LiVRhIn in F-43m | r²SCAN | theoretical density 7.80 g/cm3 | cohesive energy Ec 3.83 eV/atom
trigonal As3TeS2 in P-3m1 | r2SCAN+D3(BJ) | theoretical density 5.053 g/cm3 | average nearest-neighbor distance 2.611 Å | a 3.730 Å | c lattice constant 22.71 Å | average distance from the As site to its first coordination shell 2.633 Å
triclinic Ni4Pt7 in P-1 | r²SCAN | theoretical density 17.36 g/cm3 | formation energy with respect to competing phases 41 meV per atom | cohesive energy Ec 5.39 eV/atom | DOS at EF 0.83 per eV per atom
orthorhombic CdZn2Te2S in Cmc2_1 | r2SCAN+rVV10 | theoretical density 5.47 g/cm3 | formation energy with respect to competing phases 46 meV per atom | cohesive energy Ec 2.76 eV/atom